Calculated properties

WP (Fm-3m) by MACE-MPA-0 (machine-learned potential) → E − E(Pnma) 873.1 meV per atom